Computed values

a cubic RbGeI3(110)/orthorhombic RbO(001) stack was studied in r2SCAN+rVV10, where its interfacial work of separation equals 0.33 J/m^2, its shortest nearest-neighbour distance across the interface equals 3.74 Å and its interface dipole potential step ΔV equals 2.96 eV.